With r2SCAN, we obtain for ordered LiBaSr0.5Ca0.5SiN3 (Cc, no. 9) a unit cell volume of 875.8 Å³ and a number of atoms in the cell of 56.
With r2SCAN, we obtain for Cu1 Mg1 Pt1 Ti1 (F-43m, no. 216) a unit cell volume of 240.2 Å³ and a number of atoms in the cell of 16.
Calculations on GeSi5 (P3m1) with r2SCAN+rVV10 yield a volume of the unit cell of 122.5 Å³ and a number of atoms in the cell of 6.
With r2SCAN, we obtain for CsGaSBr2 (Pca21) a unit-cell volume of 705.2 Å³ and a number of atoms in the cell of 20.
Calculations on Fe2P-type Pt2Ge (P-62m) with BEEF-vdW yield a unit cell volume (9 atoms) of 144.8 Å³ and a volume per atom of 16.09 Å³.
Calculations on Mn1 Mo3 Zr2 (R-3m, no. 166) with r2SCAN yield a unit-cell volume (hexagonal axes, 18 atoms) of 319.0 Å³.
Calculations on Cd3 Hg2 S5 (R3m, no. 160) with PBEsol+D3 yield a conventional cell volume (hexagonal axes) of 734.7 Å³ and a number of formula units Z of 3.
With PET-OMat-S (machine-learned potential), we obtain for Cr3 O8 Si1 (Pmmm, no. 47) a unit cell volume (12 atoms) of 113.9 Å³.
Calculations on O1 Rb1 S2 V2 (P4/mmm, no. 123) with HSE06 yield a volume of the conventional unit cell of 114.2 Å³, a number of formula units Z of 1 and a volume per atom of 19.04 Å³.
With r2SCAN+rVV10, we obtain for Sc2SbSe2 (R-3m) a cell volume V (hexagonal axes) of 387.3 Å³ and a number of atoms in the cell of 15.
Calculations on La3AgN (Cmcm) with r2SCAN yield a unit cell volume of 525.6 Å³ and a number of formula units Z of 4.
With r2SCAN, we obtain for O1 V1 (Pmmn, no. 59) a volume of the unit cell of 38.88 Å³ and a number of atoms in the cell of 4.
Calculations on Fe13 Pt3 (Amm2, no. 38) with r2SCAN yield a cell volume V of 404.8 Å³ and a number of formula units Z of 2.
With PET-MAD-S 1.6 (machine-learned potential), we obtain for LaAgOS (I-4m2) a unit cell volume of 324.4 Å³, a number of formula units Z of 4 and a volume per atom of 20.28 Å³.
Calculations on Br1 In1 (Cmcm, no. 63) with BEEF-vdW yield a cell volume (8 atoms) of 297.0 Å³.
Calculations on Ag1 Al1 Hg2 Se4 (I-42m, no. 121) with SevenNet-l3i5 (machine-learned potential) yield a unit cell volume of 449.1 Å³, a number of atoms in the cell of 16 and a volume per atom of 28.07 Å³.